DFT results

ZrRuO$_4$ (I4$_1$md) by DFT-r2SCAN -> magnetic moment 0.00 μB/formula unit
Eu$_6$Ag$_{16}$C (Im$\bar{3}$m) by PBE+U (remark: another spin order may be lower) -> magnetic moment 42.76 μB/formula unit
(NO)(PF$_6$) (nitrosyl hexafluorophosphate) (P$\bar{1}$) by r2SCAN+rVV10 -> magnetic moment 0.00 μB/formula unit
CoNiCu$_6$ (P4/mmm) by PBEsol+SOC (remark: another spin order may be lower) -> magnetic moment 1.46 μB/formula unit